First-principles data

r2SCAN meta-GGA run on LiCs2F3 (Cmcm) finished: unit cell volume = 494.6 Å³, number of formula units Z = 4
DFT (PBE) run on MnRuCo2Sn2 (P-3m1) finished: volume of the conventional unit cell (6 atoms) = 88.58 Å³